First-principles data

HfCa₆O₈ [Fm-3m] by r2SCAN shifted to the HSE06 gap → direct absorption edge (α = 10 μm⁻¹) 6.35 eV, coefficient of direct absorption for 589 nm light 0.00 per μm, ideal solar cell efficiency for a 0.5 μm thick absorber with direct absorption only 0.0 %
β-V₂Cu₃O₈, 600 K by r2SCAN → median group speed of heat-carrying modes in the direction of poorest heat conduction 1.5 km s⁻¹, median heat-carrier lifetime in the least thermally conductive direction 4.6 ps
C₈H₁₃BaCoNO₁₀ [P-1] by r2SCAN+U+rVV10 → magnetic moment per atom 0.1 μB per atom
CdSe(10-10) contacted by α-FeSi₂ by r2SCAN → specific interfacial energy 1.66 J/m^2